Calculated properties

r2SCAN predicts that intermetallic HfNi2Al5 (I4/mmm, #139) has an unscreened plasma frequency of 4.32 eV, a Fermi velocity v_F (rms) of 6.05 ×10⁵ m/s, a ρ_0 × λ of 16.3 ×10⁻¹⁶ Ω m², an ω_p,min of 2.93 eV, a maximum plasma frequency of 4.87 eV and a ρλ product along the best axis of 13.0 ×10⁻¹⁶ Ω m².